{"formula": "Tl3Cr2Cl7", "sg": "I4/mmm", "xc": "r²SCAN+U+rVV10", "magnetic moment [μB/formula unit]": 8.00}
{"formula": "Sc6Co2NiPt3", "sg": "I4mm", "xc": "HISS", "remark": "another spin order may be lower", "magnetic moment [μB/formula unit]": 1.78}
{"formula": "Tl2Cu2SnS4", "sg": "Ibam", "xc": "r²SCAN+rVV10", "magnetic moment [μB/formula unit]": 0.00}
{"formula": "Co2PtNi2", "sg": "R-3m", "xc": "DFT (PBE)", "remark": "another spin order may be lower", "magnetic moment [μB/formula unit]": 5.16}
{"formula": "Ca2FeO4", "sg": "P21/c", "xc": "r²SCAN+U", "magnetic moment [μB/formula unit]": 0.00}
{"formula": "LaCoB", "sg": "P4/nmm", "xc": "DFT (r2SCAN)", "magnetic moment [μB/formula unit]": 0.4}
{"formula": "Cs8Mo3AsO16", "sg": "P-1", "xc": "r²SCAN+U", "magnetic moment [μB/formula unit]": 0.00}
{"formula": "Ti3IrN", "sg": "Pm-3m", "xc": "DFT (r2SCAN)", "magnetic moment [μB/formula unit]": 0.00}
{"formula": "FeNi3", "sg": "P4/mmm", "xc": "DFT (r2SCAN)", "magnetic moment [μB/formula unit]": 4.97}
{"formula": "CoNi4", "sg": "Immm", "xc": "DFT (PBEsol)", "remark": "another spin order may be lower", "magnetic moment [μB/formula unit]": 4.14}
{"formula": "LaAl3(BO3)4", "sg": "R32", "xc": "hybrid DFT (HSE06)", "magnetic moment [μB/formula unit]": 0.00}
{"formula": "Er2ScNi2", "sg": "P4/mbm", "xc": "DFT (r2SCAN)", "remark": "4f moments left out", "magnetic moment [μB/formula unit]": 0.00}
{"formula": "Ti3Mo2Co", "sg": "P4/mmm", "xc": "DFT (PBEsol)", "magnetic moment [μB/formula unit]": 0.24}
{"formula": "CoCu", "sg": "Amm2", "xc": "DFT (PBEsol)", "remark": "another spin order may be lower", "magnetic moment [μB/formula unit]": 1.57}
{"formula": "Cu9Al16", "sg": "Fm-3m", "xc": "DFT (r2SCAN)", "magnetic moment [μB/formula unit]": 0.00}
{"formula": "BeNiHfS4", "sg": "R-3m", "xc": "r²SCAN+rVV10", "magnetic moment [μB/formula unit]": 0.00}